First-principles data

formula  space group  case  functional  density of states N(E) averaged over approximately E_F ± 0.2 eV [states/eV per atom]
AlZr₄AsN₂  P6̄m2  -  AM05  0.336
Pt₂Ta  Pnma  (0 0 1) surface plane, film thickness 4.3 Å  HSE06 hybrid DFT  0.335